First-principles data

At the r²SCAN level, the 151Eu Mössbauer effect in EuAlF5 in Immm shows a Eu Mössbauer shift δ (w.r.t. EuF3) of -15.5 mm/s, a quadrupole coupling eQV_zz at the Eu site of 13.50 mm/s, a V_zz(Eu) of 10.7 ×10²¹ V/m² and an asymmetry parameter of the electric field gradient at Eu of 0.77.